Calculated properties

r²SCAN+rVV10 predicts that BiAsTeSe₂ (R3m, rhombohedral) has a volume of the conventional unit cell (hexagonal axes, Z = 3) of 416.6 Å³.

MACE-MPA-0 (machine-learned potential) gives CaIn₂ (P6₃/mmc, hexagonal) a conventional cell volume of 163.2 Å³ and a number of atoms in the cell of 6.

SevenNet-l3i5 (machine-learned potential) predicts that TiCuAl₄ (Cmmm, orthorhombic) has a cell volume (Z = 2) of 216.0 Å³.

PBE+D3(BJ) predicts that ScSbSeTe2 (C2/m) has a conventional cell volume (Z = 4) of 567.4 Å³.

PET-MAD-S 1.6 (machine-learned potential) predicts that Ti₂Ru₃IrAl₂ (I4̄m2, tetragonal) has a unit-cell volume of 222.3 Å³ and a number of atoms in the cell of 16.

DFT (PBEsol) gives Ag2CuSn3 (P63/mmc) a volume of the conventional unit cell of 252.3 Å³ and a number of formula units Z of 2.

MACE-MPA-0 (machine-learned potential) gives RuNi₃Ge₂Si₂ (Pm, monoclinic) a cell volume of 106.7 Å³ and a number of atoms in the cell of 8.

vdW-DF2 predicts that Ti₂MoZn (Fm3̄m, cubic) has a unit cell volume of 265.6 Å³, a number of atoms in the cell of 16 and a volume per atom of 16.60 Å³.

DFT (PBEsol) gives Sn₃SSe₂ (P3̄m1, trigonal) a unit cell volume of 151.9 Å³ and a number of formula units Z of 1.

optB86b-vdW predicts that LuNiSi₃ (Cmmm, orthorhombic) has a unit cell volume of 314.0 Å³ and a number of formula units Z of 4.

DFT (r2SCAN) predicts that NiAs-type zirconium monotelluride (P6₃/mmc, hexagonal) has a unit cell volume (4 atoms) of 96.44 Å³.

SevenNet-0 (machine-learned potential) gives HAlO2 (Pmn21) a cell volume (8 atoms) of 58.02 Å³.

SevenNet-0 (machine-learned potential) gives fluorite europium difluoride a unit cell volume (Z = 4) of 201.7 Å³ and a volume per atom of 16.81 Å³.

DFT (PBEsol) gives ZrFeCoIn (F-43m) a unit cell volume of 235.0 Å³ and a number of atoms in the cell of 16.

DFT (r2SCAN) predicts that Si₃O₅(O₂) (P1, triclinic) has a cell volume of 132.8 Å³ and a number of atoms in the cell of 10.

DFT-LDA gives CCl₄ (tetrachloromethane) (I4̄2m, tetragonal) a cell volume V of 212.0 Å³ and a number of atoms in the cell of 10.